Formula, Space group, Theory, Formation energy [eV per atom]
tetragonal Al2Au2PdNiTi2, "P-4m2, No. 115", r2SCAN, -0.6